{"compound": "Ba5YS6", "space_group": "C2/m", "method": "r²SCAN+rVV10", "main component V_zz of the EFG tensor at Y [×10²¹ V/m²]": 0.23, "electric field gradient asymmetry η at the yttrium nucleus": 0.17}
{"compound": "AgPtBa₂", "space_group": "P2₁/m", "method": "r²SCAN", "main component V_zz of the EFG tensor at Ag [×10²¹ V/m²]": 8.55, "electric field gradient asymmetry η at the silver nucleus": 0.51}
{"compound": "Sn₃NiLi₂O₈", "space_group": "R3̄m", "method": "r²SCAN+U", "main component V_zz of the EFG tensor at Li [×10²¹ V/m²]": 0.021, "electric field gradient asymmetry η at the lithium nucleus": 0.00, "size of the Li NMR quadrupolar coupling C_Q [MHz]": 0.020, "highest ν_NQR(Li) [MHz]": 0.010, "main component V_zz of the EFG tensor at Ni [×10²¹ V/m²]": -0.45, "electric field gradient asymmetry η at the nickel nucleus": 0.00}
{"compound": "In₂Ag₂Sr", "space_group": "Pnma", "method": "r²SCAN", "main component V_zz of the EFG tensor at Sr [×10²¹ V/m²]": 1.08, "electric field gradient asymmetry η at the strontium nucleus": 0.43, "size of the Sr NMR quadrupolar coupling C_Q [MHz]": 7.94, "highest ν_NQR(Sr) [MHz]": 1.30}
{"compound": "SrGeOS", "space_group": "Pbcm", "method": "r²SCAN", "main component V_zz of the EFG tensor at S [×10²¹ V/m²]": 9.50, "electric field gradient asymmetry η at the sulfur nucleus": 0.14, "size of the S NMR quadrupolar coupling C_Q [MHz]": 15.9, "highest ν_NQR(S) [MHz]": 7.99}
{"compound": "BaCa3Mg2", "space_group": "P4/mmm", "method": "r²SCAN", "main component V_zz of the EFG tensor at Ba [×10²¹ V/m²]": -8.25, "size of the Ba NMR quadrupolar coupling C_Q [MHz]": 47.1, "highest ν_NQR(Ba) [MHz]": 23.5}
{"compound": "CsTe₃Se", "space_group": "P1̄", "method": "r²SCAN+rVV10", "main component V_zz of the EFG tensor at Cs [×10²¹ V/m²]": -4.49, "electric field gradient asymmetry η at the cesium nucleus": 0.62, "size of the Cs NMR quadrupolar coupling C_Q [MHz]": 0.373, "highest ν_NQR(Cs) [MHz]": 0.077, "main component V_zz of the EFG tensor at Se [×10²¹ V/m²]": 51.9, "electric field gradient asymmetry η at the selenium nucleus": 0.58}
{"compound": "Mg₃K₂Cl₈", "space_group": "C2/m", "method": "r²SCAN+rVV10", "main component V_zz of the EFG tensor at K [×10²¹ V/m²]": -1.91, "electric field gradient asymmetry η at the potassium nucleus": 0.21, "size of the K NMR quadrupolar coupling C_Q [MHz]": 2.79, "highest ν_NQR(K) [MHz]": 1.40}
{"compound": "V2CoPd6", "space_group": "Fmmm", "method": "r²SCAN", "main component V_zz of the EFG tensor at V [×10²¹ V/m²]": -1.24, "electric field gradient asymmetry η at the vanadium nucleus": 0.22, "size of the V NMR quadrupolar coupling C_Q [MHz]": 1.56, "highest ν_NQR(V) [MHz]": 0.332, "main component V_zz of the EFG tensor at Co [×10²¹ V/m²]": -2.84, "electric field gradient asymmetry η at the cobalt nucleus": 0.00}
{"compound": "Bi₆TiO₁₆P₂", "space_group": "C2", "method": "r²SCAN", "main component V_zz of the EFG tensor at Ti [×10²¹ V/m²]": -12.2, "electric field gradient asymmetry η at the titanium nucleus": 0.12, "size of the Ti NMR quadrupolar coupling C_Q [MHz]": 72.8, "highest ν_NQR(Ti) [MHz]": 15.6, "main component V_zz of the EFG tensor at P [×10²¹ V/m²]": -3.96, "electric field gradient asymmetry η at the phosphorus nucleus": 0.90}
{"compound": "CaScHfPt2", "space_group": "I-4m2", "method": "r²SCAN", "main component V_zz of the EFG tensor at Ca [×10²¹ V/m²]": 1.76, "electric field gradient asymmetry η at the calcium nucleus": 0.00, "size of the Ca NMR quadrupolar coupling C_Q [MHz]": 1.74, "highest ν_NQR(Ca) [MHz]": 0.373, "main component V_zz of the EFG tensor at Sc [×10²¹ V/m²]": 3.31, "electric field gradient asymmetry η at the scandium nucleus": 0.00}
{"compound": "TiGeSb", "space_group": "P4/nmm", "method": "r²SCAN", "main component V_zz of the EFG tensor at Ti [×10²¹ V/m²]": -1.51, "electric field gradient asymmetry η at the titanium nucleus": 0.00, "size of the Ti NMR quadrupolar coupling C_Q [MHz]": 9.02, "highest ν_NQR(Ti) [MHz]": 1.93, "main component V_zz of the EFG tensor at Ge [×10²¹ V/m²]": -13.4, "electric field gradient asymmetry η at the germanium nucleus": 0.00}